With DFT (r2SCAN), we obtain for the In_{Zn}–Cu_{Zn} complex in B4 zinc oxide an association energy for (Cu_{Zn}-In_{Zn}) (q = +1) from Cu_{Zn} (q = 0) + In_{Zn} (q = +1) (positive if bound) of 0.11 eV.
Calculations on p-type carriers in NiHf2S4 [Cm] with r2SCAN + spin-orbit coupling (remark: The undoped crystal's own electrons and holes change the coefficient by 10 μV/K or more up to 10¹⁸ per cm³ at 300 K, up to 10¹⁹ at 600 K and up to 10²⁰ at 900 K, and the second set's often at heavier doping and lower temperature too. Those values, of which some even have their sign reversed, hang on the gap, and on giving electrons and holes the same relaxation time. r2SCAN usually makes a gap too narrow. HSE06 gives these bands a gap of 0.88 eV) yield a max. power factor/τ (T = 300 K) of 5.0 ×10¹⁰ W/(m K² s), a max. power factor/τ (T = 600 K) of 18 ×10¹⁰ W/(m K² s) and a max. power factor/τ (T = 900 K) of 32 ×10¹⁰ W/(m K² s).